Formula & Space group & Method & Result \\
\hline
Mo3Si/H-terminated diamond(111) contact & - & r²SCAN & interface energy 1.65 J/m² \\
IrNi2Sr & No. 59 & r²SCAN & resistivity times mean free path along worst axis 301 ×10⁻¹⁶ Ω m² \\
SrY2Si3O10 & P21/m & r²SCAN & electron mass (at 14° from a) 0.48 m_e; electron mass (along b) 0.49 m_e; electron mass (at 14° from the normal to the ab plane) 0.51 m_e \\
NaInGa2I4 & P2/m & r²SCAN+rVV10 shifted to the HSE06 gap & refractive index at 589 nm (along a) 2.93; refractive index at 589 nm (along b) 2.95; refractive index at 589 nm (perpendicular to the ab plane) 3.01 \\
Zr2InBa3O9 & No. 164 & r²SCAN & electrons per atom (filled shells, Zr 4d) 1.9; band centre from the Fermi level (filled shells, Zr 4d) -2.55 eV; electrons per atom (filled shells, O 2p) 5.1; band centre from the Fermi level (filled shells, O 2p) -1.49 eV \\
MAX-phase Ti2GaN(0001)/MAX-phase Ti2AlN(0001) interface & - & r²SCAN+rVV10 & work of separation 5.41 J/m²; shortest distance across 2.75 Å; contact potential -0.66 eV \\
AgRh5Ca2Si2 & No. 127 & r²SCAN & interband ε2 (3 eV) 9.3; interband ε2 (5 eV) 6.8 \\
Sc5GeSe5 & No. 12 & r²SCAN & interband ε2 (3 eV) 8.8; interband ε2 (5 eV) 7.3 \\